Formula  Space group  System  Functional  Result
Be2 S1 Se1  I$\bar{4}$2d  at 600 K  r²SCAN  heat-carrier mean free path (median) 100 nm; thermal-conductivity-weighted median phonon group velocity 3.7 km s⁻¹; median phonon lifetime (heat-carrying modes) 29 ps
CaSc2O4  Pnma  at 300 K  r²SCAN  heat-carrier mean free path (median) 20 nm; thermal-conductivity-weighted median phonon group velocity 4.2 km s⁻¹; median phonon lifetime (heat-carrying modes) 4.2 ps
Ba2 N8 Si5  Pmn2$_{1}$  at 600 K  r²SCAN  heat-carrier mean free path (median) 26 nm; thermal-conductivity-weighted median phonon group velocity 3.4 km s⁻¹; median phonon lifetime (heat-carrying modes) 9.5 ps
As2 La1 P1  Pm  at 300 K  r²SCAN  heat-carrier mean free path (median) 30 nm; thermal-conductivity-weighted median phonon group velocity 2.2 km s⁻¹; median phonon lifetime (heat-carrying modes) 13 ps
tungsten sulfoselenide (WSeS)  P$\bar{3}$m1  at 600 K  r²SCAN+rVV10  heat-carrier mean free path (median) 92 nm; thermal-conductivity-weighted median phonon group velocity 2.8 km s⁻¹; median phonon lifetime (heat-carrying modes) 24 ps
CeNF  P4/nmm  at 300 K  r²SCAN  heat-carrier mean free path (median) 7.1 nm; thermal-conductivity-weighted median phonon group velocity 3.1 km s⁻¹; median phonon lifetime (heat-carrying modes) 3.3 ps
CdV2(P2O7)2  P-1  at 300 K  r²SCAN+U  heat-carrier mean free path (median) 3.5 nm; thermal-conductivity-weighted median phonon group velocity 2.4 km s⁻¹; median phonon lifetime (heat-carrying modes) 1.5 ps
Ba2 F2 Te1  I4/mmm  at 600 K  r²SCAN+rVV10  heat-carrier mean free path (median) 9.3 nm; thermal-conductivity-weighted median phonon group velocity 1.8 km s⁻¹; median phonon lifetime (heat-carrying modes) 4.9 ps
Hg2SnSiP4  I-4  at 600 K  r²SCAN  heat-carrier mean free path (median) 36 nm; thermal-conductivity-weighted median phonon group velocity 1.8 km s⁻¹; median phonon lifetime (heat-carrying modes) 16 ps
barylite-1O (BaBe$_{2}$Si$_{2}$O$_{7}$)  -  at 600 K  r²SCAN  heat-carrier mean free path (median) 3.9 nm; thermal-conductivity-weighted median phonon group velocity 2.7 km s⁻¹; median phonon lifetime (heat-carrying modes) 2.1 ps
B3 Be1 Li1 O8 Sr2  P2$_{1}$/c  at 300 K  r²SCAN  heat-carrier mean free path (median) 9.5 nm; thermal-conductivity-weighted median phonon group velocity 2.9 km s⁻¹
Ba2Y2O5  C2/m  at 300 K  r²SCAN  heat-carrier mean free path (median) 40 nm; thermal-conductivity-weighted median phonon group velocity 2.8 km s⁻¹; median phonon lifetime (heat-carrying modes) 13 ps
Ca4 Ge1 P4  P4$_{2}$/nmc  at 300 K  r²SCAN  heat-carrier mean free path (median) 51 nm; thermal-conductivity-weighted median phonon group velocity 3.2 km s⁻¹; median phonon lifetime (heat-carrying modes) 15 ps
silver manganese chromium sulfide AgMnCr$_{4}$S$_{8}$  F$\bar{4}$3m  at 300 K  r²SCAN  heat-carrier mean free path (median) 120 nm; thermal-conductivity-weighted median phonon group velocity 2.5 km s⁻¹; median phonon lifetime (heat-carrying modes) 46 ps
potassium cerium yttrium selenide K$_{3}$CeY$_{2}$Se$_{6}$  C2/m  at 300 K  r²SCAN+rVV10  heat-carrier mean free path (median) 19 nm; thermal-conductivity-weighted median phonon group velocity 1.8 km s⁻¹; median phonon lifetime (heat-carrying modes) 11 ps
strontium tin telluride Sr$_{5}$SnTe$_{6}$  C2/m  at 300 K  r²SCAN+rVV10  heat-carrier mean free path (median) 28 nm; thermal-conductivity-weighted median phonon group velocity 1.7 km s⁻¹; median phonon lifetime (heat-carrying modes) 13 ps
Cu4ZnFeGe2S8  Amm2  at 600 K  r²SCAN  heat-carrier mean free path (median) 68 nm; thermal-conductivity-weighted median phonon group velocity 2.7 km s⁻¹; median phonon lifetime (heat-carrying modes) 25 ps
calcium scandium tantalum oxide Ca$_{2}$ScTaO$_{6}$  P2$_{1}$/m  at 300 K  r²SCAN  heat-carrier mean free path (median) 19 nm; thermal-conductivity-weighted median phonon group velocity 3.2 km s⁻¹; median phonon lifetime (heat-carrying modes) 5.9 ps
silver bismuth tungstate (AgBiW$_{2}$O$_{8}$)  I$\bar{4}$  at 300 K  r²SCAN  heat-carrier mean free path (median) 1.9 nm; thermal-conductivity-weighted median phonon group velocity 1.7 km s⁻¹; median phonon lifetime (heat-carrying modes) 1.5 ps
K1 Ni1 P1 S4  P4$_{2}$/mnm  at 300 K  r²SCAN+rVV10  heat-carrier mean free path (median) 5.5 nm; thermal-conductivity-weighted median phonon group velocity 2.6 km s⁻¹; median phonon lifetime (heat-carrying modes) 1.7 ps
magnesium cadmium zinc oxide Mg$_{30}$CdZnO$_{32}$  P4/mmm  at 600 K  r²SCAN  heat-carrier mean free path (median) 99 nm; thermal-conductivity-weighted median phonon group velocity 5.8 km s⁻¹; median phonon lifetime (heat-carrying modes) 19 ps
strontium magnesium bismuth antimonide Sr$_{2}$MgBiSb  Cmc2$_{1}$  at 300 K  r²SCAN+rVV10  heat-carrier mean free path (median) 21 nm; thermal-conductivity-weighted median phonon group velocity 1.6 km s⁻¹; median phonon lifetime (heat-carrying modes) 12 ps
magnesium ruthenium oxide MgRuO$_{4}$  Pnc2  at 600 K  r²SCAN  heat-carrier mean free path (median) 11 nm; thermal-conductivity-weighted median phonon group velocity 3.7 km s⁻¹; median phonon lifetime (heat-carrying modes) 2.4 ps
magnesium mercury telluride MgHgTe$_{2}$  Pmn2$_{1}$  at 300 K  r²SCAN+rVV10  heat-carrier mean free path (median) 20 nm; thermal-conductivity-weighted median phonon group velocity 1.4 km s⁻¹; median phonon lifetime (heat-carrying modes) 13 ps